formula & space group & theory & result \\
\hline
tetragonal Au4Si & I-42m, #121 & LDA & unit-cell volume (10 atoms) 173.4 Å³ \\
monoclinic GeWO5 & P2/c, #13 & r2SCAN+U+rVV10 & unit-cell volume 335.2 Å³; number of formula units Z 4; volume per atom 11.97 Å³ \\